CHGNet 0.3.0 (machine-learned potential) run on TiIn2AlO6 (space group R3) finished: unit cell volume (hexagonal axes, 30 atoms) = 336.7 Å³
r²SCAN+rVV10 run on Sn6H18F2N2Pd (space group C2/m) finished: conventional cell volume (Z = 2) = 882.0 Å³, volume per atom = 15.21 Å³
r2SCAN meta-GGA run on CsPbCuF6 (space group Imma) finished: cell volume V = 632.9 Å³, number of atoms in the cell = 36
revTPSS run on GaCl3 (space group C2/m) finished: unit-cell volume (16 atoms) = 700.2 Å³
rev-vdW-DF2 run on WSbI (space group P-6m2) finished: conventional cell volume = 144.7 Å³, number of atoms in the cell = 6
DFT-LDA run on Ga2At3 (space group I4_1/amd) finished: volume of the conventional unit cell (20 atoms) = 693.6 Å³
vdW-DF-C09 run on CdZnTe2 (space group P3m1) finished: unit-cell volume = 127.0 Å³, number of formula units Z = 1, volume per atom = 31.75 Å³
PET-OMAD-S (machine-learned potential) run on BaCaSi (space group Pnma) finished: cell volume (Z = 4) = 379.5 Å³
r2SCAN meta-GGA run on RuIr2NiSi8 (space group Cmmm) finished: conventional cell volume = 350.3 Å³, number of atoms in the cell = 24
r²SCAN+D3(BJ) run on MgCdZn2S4 (space group R3m) finished: volume of the conventional unit cell (hexagonal axes) = 514.0 Å³, number of atoms in the cell = 24
MACE-MPA-0 (machine-learned potential) run on FeGeSi (space group Fmmm) finished: volume of the unit cell = 321.7 Å³, number of atoms in the cell = 24
r2SCAN meta-GGA run on MoCoB4 (space group Pmma) finished: volume of the conventional unit cell = 103.3 Å³, number of formula units Z = 2
SevenNet-0 (machine-learned potential) run on RbPS3 (space group Immm) finished: unit cell volume = 615.7 Å³, number of atoms in the cell = 20
r2SCAN meta-GGA run on NaCN (space group R3m) finished: unit cell volume (hexagonal axes, Z = 3) = 140.9 Å³
HSE06 hybrid DFT run on LaFeF6 (space group Fm-3m) finished: volume of the conventional unit cell = 621.2 Å³, number of formula units Z = 4
GGA-PBE run on rock-salt YSe (space group Fm-3m) finished: conventional cell volume = 192.1 Å³, number of formula units Z = 4